First-principles data

crystal, symmetry, system, method, remark, result
substitutional Al on the Ga site at the Pd(001)/GaAs(001) interface, -, 1.56×10¹⁴ per cm², HSE, an idealized interface; the same calculation in r2SCAN failed its lab check on Si and Ge, "electron SBH 0.79 eV; Schottky barrier height to p-type material, φBp 0.56 eV"
GaAuTi, No. 216, -2.4% biaxial strain in the (001) plane, HSE, -, computed E_gap 0.91 eV
InLa3, No. 139, -, r²SCAN, -, partial DOS of La 5d states at EF per eV and La atom 1.26; partial DOS of La 4f states at EF per eV and La atom 0.14; partial DOS of In 5s states at EF per eV and In atom 0.025; partial DOS of In 5p states at EF per eV and In atom 0.54
FeCsSb, No. 129, -, TASK, -, "near-Fermi-level density of states (DOS, window half-width ≈ 0.2 eV) 0.587 states/eV per atom; maximum spin magnetic moment on a single atom 3.119 Bohr magnetons"